Calculated properties

With HSE03, we obtain for NbTaSi (I4/mmm) a calculated band gap Eg of 0.00 eV.

Calculations on monoclinic InDyI₃Br (No. 14) with r2SCAN+rVV10 (remark: 4f levels left out) yield a calculated Eg^dir of 2.77 eV.

With r2SCAN+rVV10, against HSE06's band edges, we obtain for the point defect Pt_Cu in orthorhombic GaCuTeSe (No. 24) an acceptor energy level EA measured from the top of the valence band of 0.77 eV, an ionization energy of the deepest defect level, measured from the nearer band edge of 0.45 eV, a defect luminescence band maximum of 0.68 eV and a classical barrier for nonradiative carrier capture of 1.33 eV.

With r²SCAN, we obtain for tetragonal GaCu₃Se₄ (No. 121) a 3d-projected electron count per Cu site in the occupied bands of 9.6, a barycentre of the filled part of the Cu 3d band referenced to the Fermi energy of -2.34 eV, a 4s-projected electron count per Ga site in the occupied bands of 1.1, a barycentre of the filled part of the Ga 4s band referenced to the Fermi energy of -7.49 eV, a 4p-projected electron count per Ga site in the occupied bands of 1.7 and a 4p-projected electron count per Se site in the occupied bands of 4.7.

Calculations on rhombohedral Bi₄Te₃Se₃ (No. 160) with HSE06 yield a calculated band gap Eg of 0.63 eV.

With HSE06@PBE, we obtain for a 2D form of WSTe a calculated band gap Eg of 1.81 eV.

With r2SCAN+rVV10, we obtain for C6H8O3 (P21/c) a 2p-projected electron count per C site in the occupied bands of 2.6, a barycentre of the filled part of the C 2p band referenced to the valence band edge Ev of -4.48 eV, a 1s-projected electron count per H site in the occupied bands of 0.6, a barycentre of the filled part of the H 1s band referenced to the valence band edge Ev of -4.74 eV, a 2p-projected electron count per O site in the occupied bands of 4.6 and a barycentre of the filled part of the O 2p band referenced to the valence band edge Ev of -3.56 eV.

Calculations on HfGa2 on 6H-SiC(000-1) with r²SCAN yield an interfacial energy of 1.87 J/m².

With r2SCAN + spin-orbit coupling, we obtain for hole transport in orthorhombic Sn₂Ba₃O₇ (No. 65) a peak thermoelectric power factor per relaxation time at 300 K of 12 ×10¹⁰ W/(m K² s), a peak thermoelectric power factor per relaxation time at 600 K of 26 ×10¹⁰ W/(m K² s) and a peak thermoelectric power factor per relaxation time at 900 K of 31 ×10¹⁰ W/(m K² s).

With r²SCAN, we obtain for tetragonal ZnNi₁₅Mn₄ (No. 123) a 3d-projected local density of states at the Fermi level per eV per manganese atom of 0.22, a 3d-projected local density of states at the Fermi level per eV per nickel atom of 0.48 and a 3d-projected local density of states at the Fermi level per eV per zinc atom of 0.024.

Calculations on the Ti(0001) [P6₃/mmc]/TaN(101̄0) [P6̄m2] interface, fit 3 with r2SCAN+rVV10 yield a W_sep of 4.62 J/m², a shortest nearest-neighbor distance across the interface of 1.91 angstrom and a Φ(Ti) − Φ(TaN) of -0.752 eV.

With r²SCAN, we obtain for monoclinic NbCuSe₃ (No. 12) a ΔHf of -0.50 eV atom⁻¹.

With r2SCAN + spin-orbit coupling, we obtain for electrons in the conduction band of orthorhombic ZnCu₂GeSe₂S₂ (No. 31) (remark: The undoped crystal's own electrons and holes change the coefficient by 10 μV/K or more up to 10¹⁸ per cm³ at 900 K, and the second set's often at heavier doping and lower temperature too. Those values hang on the gap, and on giving electrons and holes the same relaxation time. r2SCAN usually makes a gap too narrow. HSE06 gives these bands a gap of 1.45 eV) a Seebeck coefficient S at T = 600 K and doping concentration 1e+18 cm⁻³ of -354 μV/K, a Seebeck coefficient S at T = 600 K and doping concentration 1e+19 cm⁻³ of -184 μV/K and a Seebeck coefficient S at T = 600 K and doping concentration 1e+20 cm⁻³ of -116 μV/K.

With r²SCAN, we obtain for triclinic MgCuOF₂ (No. 1) a crystal density of 4.31 g/cm³, an energy above the convex hull of competing phases of 38 meV atom⁻¹ and a crystal binding energy relative to isolated atoms of 4.61 eV atom⁻¹.

Calculations on a (100)-oriented surface of orthorhombic Al₄NiEr (No. 63) (spin-unpolarized) with r²SCAN yield a specific surface energy of 1.58 J/m².

Calculations on triclinic VKHBP₂O₉ (No. 2) with r2SCAN+U yield a mh at 8° to [100] of 6.6 m₀ and a m* of holes at 8° from the normal to (001) of 14 m₀.